Computed values

r2SCAN with HSE06 band edges gives a nitrogen-on-silicon antisite (N_Si) in chalcopyrite beryllium silicon nitride [#122] a zero-phonon line for hole capture in charge state 0 of 2.91 eV, a relaxation energy for hole capture in charge state 0 of 1.08 eV, a mean phonon energy of the q → q + 1 hole-capture transition with q = 0 of 62 meV, a lower-bound estimate of the Huang–Rhys parameter S for hole trapping in charge state 0 of 17.6, a classical barrier for nonradiative hole capture in charge state 0 of 0.78 eV and a luminescence peak if a centre of charge 0 captures a hole radiatively of 1.83 eV.
r2SCAN with HSE06 band edges predicts that carbon replacing oxygen (C_O) in tetragonal yttrium molybdate [#113] (site 4e at 0.37 0.87 0.69) (remark: further charges may be stable) has a zero-phonon line for hole capture in charge state +1 of 2.74 eV, a relaxation energy for hole capture in charge state +1 of 1.63 eV, a mean phonon energy of the q → q + 1 hole-capture transition with q = +1 of 61 meV, a classical barrier for nonradiative hole capture in charge state +1 of 0.19 eV, a luminescence peak if a centre of charge +1 captures a hole radiatively of 1.11 eV and a PL FWHM (300 K, hole capture, initial charge +1) of 0.82 eV.